Calculations on Hf2ZrGa3 (Cmmm, orthorhombic) with rev-vdW-DF2 (remark: doubtful: it includes the strain energy of another functional's geometry) yield an energy of formation of -0.5 eV/atom.